Computed values

[r2SCAN meta-GGA] orthorhombic perovskite TbScO3: constant-volume specific heat capacity at 298 K = 0.391 J/g·K